Simulation summary

Crystal; Symmetry; Functional; Result
SiS2; No. 205; DFT-LDA; conventional cell volume (12 atoms) 182.3 Å³
Li2Ba2ThS5; C2/m; DFT (PBEsol); "unit cell volume 482.1 Å³; number of atoms in the cell 20"
TaIr2Ga2; No. 139; DFT (r2SCAN); "unit-cell volume 150.9 Å³; number of formula units Z 2"
NdBr2Cl; No. 63; r²SCAN+rVV10; "conventional cell volume 459.2 Å³; number of atoms in the cell 16; volume per atom 28.70 Å³"